First-principles data

| Compound | Symmetry | Case | Theory | Remark | Result |
|---|---|---|---|---|---|
| Ru4FeMnTa2 | I4/mmm, no. 139 | - | DFT (PBEsol) | - | bulk modulus B0 246 GPa |
| trigonal Er2O2Se(01-11)/tetragonal BiOF(001) interface | - | - | r2SCAN+rVV10 | - | work of separation 1.09 J m⁻²; closest atomic contact across the interface 2.31 angstrom; interface dipole potential step ΔV 0.74 eV |
| Al-Si-La-O glass (cation ratio Al:Si:La = 67:17:16) | - | - | r2SCAN+rVV10 | a learned potential made the glass; this method failed its lab check; its conductivities tend to be low | harmonic (Allen-Feldman) thermal conductivity at 600 K 1.22 W/m·K |
| antifluorite Ca2Ge | - | Ca interstitial | hybrid DFT (HSE06) | further charges may be stable | (+/2+) CTL above the VBM 0.93 eV; (+/2+) CTL below the CBM 0.10 eV; (0/+) CTL above the VBM 1.01 eV; (0/+) CTL below the CBM 0.02 eV |
| KCuS | Pnma | - | r2SCAN+rVV10 | - | average QTAIM atomic volume of K 23.2 Å^3; average QTAIM atomic volume of Cu 24.2 Å^3; average QTAIM atomic volume of S 35.6 Å^3 |
| VLiPO5 | C2/m, no. 12 | - | DFT-LDA | doubtful: it includes the strain energy of another functional's geometry | E − E(Pnma) 106.4 meV atom⁻¹ |
| Na2BiAcF8 | Pmmm | - | DFT (r2SCAN) | - | r²SCAN energy gap without spin-orbit interaction 5.28 eV |
| GaPtMg2Ba | I4mm, no. 107 | - | DFT (r2SCAN) | - | Fermi-level DOS including spin-orbit effects 0.69 per eV per atom |
| Co4NiTi | F-43m, no. 216 | on the lattice of TiIrCo4 | DFT (PBEsol) | doubtful | density of states within about 0.2 eV of the Fermi energy 1.527 states/eV per atom; spin polarization near the Fermi level -72.99 %; maximum local spin moment 1.437 μ_B |
| Y2BaGeN4 | Cmcm, no. 63 | - | DFT (r2SCAN) | - | vib. free energy (50 K) 57 meV atom⁻¹; vib. free energy (100 K) 55 meV atom⁻¹; vib. free energy (200 K) 44 meV atom⁻¹; vib. free energy (298 K) 25 meV atom⁻¹; vib. free energy (600 K) -72 meV atom⁻¹; vib. free energy (1000 K) -257 meV atom⁻¹ |
| Ba2SiS4 | P21/m, no. 11 | - | r2SCAN + SOC | - | energy separation of the spin-split valence bands 0.00 meV; valence-band spin-splitting constant 0.00 eV Å; spin splitting ΔCB 0.00 meV; coefficient α of the linear-in-k spin splitting in the conduction band 0.00 eV Å |
| GaCuTeS | Cc, no. 9 | at 600 K | DFT (r2SCAN) | - | lattice contribution to the thermal conductivity parallel to a 3.6 W/m·K; lattice thermal conductivity κl in the b direction 3.2 W/m·K; lattice thermal conductivity along [001] 3.9 W/m·K |